Within r²SCAN+rVV10, elpasolite caesium silver bismuth bromide is found to have a unit-cell volume (Z = 4) of 1418 Å³.

Within MACE-MPA-0 (machine-learned potential), AlNbZrC in P63mc, hexagonal is found to have a volume of the conventional unit cell of 127.7 Å³ and a number of formula units Z of 2.

Within vdW-DF2, γ-copper monobromide in F-43m, cubic is found to have a cell volume V of 209.0 Å³ and a number of atoms in the cell of 8.

delafossite CuFeO2 in R-3m was studied in r²SCAN+U, where its cell volume V (hexagonal axes) equals 137.0 Å³, its number of atoms in the cell equals 12 and its volume per atom equals 11.42 Å³.